Simulation summary

crystal	space group	method	result
GaAl5B2N8	P3m1	DFT (PBEsol)	cell volume 151.4 Å³; number of atoms in the cell 16; volume per atom 9.464 Å³
CoCrSbO6	P42nm	PBE+U	cell volume 192.6 Å³; number of atoms in the cell 18